Simulation summary

Y2TiCu6 (P6/mmm, No. 191) was studied in PET-OMat-S (machine-learned potential), where its formation energy per atom equals -0.10 eV/atom.
Within r2SCAN, La2AsN (P4/mmm, No. 123) (+2.4% strain applied along the [110] axis) is found to have a strain averaged over the two transverse directions of -0.406 %.
BaYAgSe2S (Cmcm, No. 63) was studied in r²SCAN+SOC, where its Seebeck tensor component S_aa at 900 K without doping equals -328 μV K⁻¹, its intrinsic S_bb(900 K) equals -70 μV K⁻¹ and its S_c (undoped, 900 K) equals -133 μV K⁻¹.
Within r²SCAN+rVV10 shifted to the HSE06 gap, BaThBr6 (Pmma, No. 51) is found to have a refractive index in the long-wavelength limit of 2.03, an ε_inf of 4.12, a RI at 589 nm of 2.09, a Δn (long-wavelength limit) of 0.058, a birefringence (λ = 589 nm) of 0.063 and an Abbe number V_d of 24.
Within r²SCAN+rVV10, C15H12ClNO2 (C2, No. 5) is found to have an energy above hull (E_hull) of 248 meV/atom, a cohesive energy E_c of 5.15 eV/atom and a density of 1.46 g/cc.
Ti4ZnPt (Cmmm, No. 65) was studied in vdW-DF-cx, where its DOS near E_F (about ±0.4 eV) equals 0.899 states/eV per atom.
ZrVO4 (I4_1md, No. 109) was studied in r²SCAN+U (remark: has imaginary modes; without LO-TO splitting), where its ω_max(Γ) equals 791 cm⁻¹.
Within r²SCAN with HSE06 band edges, a S vacancy (V_S) in BaAgScS3 (Pnma, No. 62) (Wyckoff position 4c at (0.11, 0.25, 0.86), growth conditions giving the defect its lowest formation energy) (remark: further charges may be stable) is found to have an energy of defect formation with the Fermi level at the gap centre of 1.66 eV.
Within DD-RSH-CAM, NbS2F2 (P-1, No. 2) (at 2 GPa) is found to have a calculated minimum vertical band gap of 3.495 eV.
Within r²SCAN+SOC, Na2CaVCl6 (R3, No. 146) is found to have a vanadium orbital moment m_orb for S ∥ c of -0.025 Bohr magnetons and an orbital moment of V for a-axis magnetisation of -0.025 Bohr magnetons.
Within r2SCAN, Ba2NiN2 (I4/mmm) is found to have an energy above hull (E_hull) of 0.0 meV/atom, a cohesive energy E_c of 4.29 eV/atom and a density of 5.60 g/cc.
RbKNbBr6 (P-31c, No. 163) was studied in r²SCAN+rVV10, where its principal EFG component V_zz at the Rb site equals 1.63 ×10²¹ V/m², its η of the EFG at Rb equals 0.41, its absolute value of the nuclear quadrupole coupling constant of rubidium equals 5.27 MHz, its highest nuclear quadrupole resonance frequency of rubidium equals 2.71 MHz, its principal EFG component V_zz at the K site equals 0.92 ×10²¹ V/m² and its η of the EFG at K equals 0.04.